Simulation summary

| crystal | symmetry | functional | cell volume V [Å³] | number of atoms in the cell | volume per atom [Å³] |
|---|---|---|---|---|---|
| GaMoSbO6 | P42nm, No. 102 | DFT (r2SCAN) | 198.5 | 18 | 11.03 |